Simulation summary

crystal & space group & theory & result \\
\hline
NaAlSiS4 & I-4, tetragonal & LDA & theoretical smallest direct gap 3.46 eV \\
Cs2KLuCl6 & Fm-3m, cubic & HSE & theoretical smallest direct gap 6.67 eV \\
Ge2Te3 & R3, rhombohedral & HSE & theoretical smallest direct gap 2.25 eV \\
SrBiFe2O6 & R-3, rhombohedral & r²SCAN & theoretical smallest direct gap 0.15 eV \\
NaAsP2Se3S3 & R3, rhombohedral & HSE & theoretical smallest direct gap 2.66 eV \\
YHSe & P63/mmc & HSEsol & theoretical smallest direct gap 2.60 eV; calculated density 5.80 g/cc; E_hull (compound itself excluded from the hull) 31 meV per atom \\
BeCN2 & Cmc21, orthorhombic & HSE & theoretical smallest direct gap 3.37 eV \\
Na13C4F12 & P4/mmm & HSE & theoretical smallest direct gap 3.44 eV \\
rosiaite-type CaSb2O6 & - & HSE & theoretical smallest direct gap 5.10 eV \\
C4Cl4 & P-1 & HSE & theoretical smallest direct gap 3.39 eV \\
Sr2BN2Cl & R-3m, rhombohedral & HSE & theoretical smallest direct gap 4.12 eV \\
NaBiF6 & R-3, rhombohedral & r²SCAN & theoretical smallest direct gap 3.94 eV \\
wolframite-type ScTaO4 & - & HSE & theoretical smallest direct gap 5.83 eV; calculated density 6.91 g/cc; E_hull (compound itself excluded from the hull) -68 meV per atom \\
Cs3TlMo2O8 & P-3m1, trigonal & HSE & theoretical smallest direct gap 5.73 eV \\
Li2MgSiSe4 & I-4, tetragonal & HSE & theoretical smallest direct gap 3.89 eV \\
Ca6Ga7Nb3O24 & R-3c, rhombohedral & HSE & theoretical smallest direct gap 4.24 eV \\